r²SCAN predicts that LuZrPSe (R3m) has a conventional cell volume (hexagonal axes) of 247.5 Å³ and a number of formula units Z of 3.
TM gives BaAgGa$_{3}$ (No. 119) a conventional cell volume of 219.7 Å³, a number of formula units Z of 2 and a volume per atom of 21.97 Å³.